Calculated properties

| formula | symmetry | case | method | calculated band-gap energy [eV] |
|---|---|---|---|---|
| monoclinic Sr2Pd2Au2SiGe3 | No. 5 | - | GAM | 0.0 |
| orthorhombic Mo2AsP | No. 25 | superlattice, 3/3 stacking | OFR2 | 0.0 |
| tetragonal Mn2PtPdNi2 | No. 123 | at p = 6 GPa | MGGAC | 0.0 |
| triclinic MgV4O10 | No. 2 | - | r2SCAN+U | 1.9 |
| monoclinic Cd3Hg3TeS3Se2 | No. 8 | - | revM06 | 1.8 |
| lithium niobite (LiNbO2) | - | biaxial ε_∥ = +1%, (10-10) plane | HISS | 2.6 |
| triclinic HgGaBr4 | No. 2 | biaxial ε_∥ = +4.5%, (001) plane | PBE0 | 4.2 |
| Ag3Cu | Pmmn | - | HISS | 0.0 |
| orthorhombic Cs2As3 | No. 69 | - | HSE06 hybrid DFT | 0.9 |
| glaserite-type Cs3NaMo2O8 | - | - | HSE06 hybrid DFT | 6.1 |
| orthorhombic SrLa4Al4TiO15 | No. 51 | - | HSE06 hybrid DFT | 3.7 |
| tetragonal Li2YNpF8 | No. 82 | - | HSE06 hybrid DFT | 4.1 |
| tetragonal K5AgO2Po | No. 123 | - | DFT (PBEsol) | 1.4 |
| tetragonal ThPt2Ge2 | No. 129 | - | HSE06 hybrid DFT | 0.0 |
| orthorhombic Nb2IrPdSi2 | No. 26 | - | DFT-LDA | 0.0 |
| orthorhombic PaBr2Cl2 | No. 65 | - | HSE06 hybrid DFT | 2.8 |